monoclinic SrSn₅Te₆ (strontium tin telluride) (space group C2/m)
functional: r2SCAN+rVV10
C11: 78.9 GPa
C12: 19.7 GPa
C13: 34.4 GPa
C22: 78.6 GPa
C23: 35.0 GPa
C33: 63.9 GPa

trigonal InSb₄Te₇ (space group P-3m1)
functional: r2SCAN+rVV10
C11: 68.2 GPa
C12: 28.7 GPa
C13: 21.2 GPa
C33: 38.5 GPa
C44: 21.2 GPa
C14: 10.8 GPa

hexagonal Hf₂N₂S (space group P6₃/mmc)
functional: r2SCAN meta-GGA
C11: 299 GPa
C12: 165 GPa
C13: 103 GPa
C33: 287 GPa
C44: 80.5 GPa

SrCuCoF6 (space group C2)
functional: r2SCAN+U and HSE06
C44: 37.0 GPa
C55: 37.0 GPa
C66: 13.5 GPa
C15: 11.4 GPa
C25: -14.6 GPa
C35: 3.8 GPa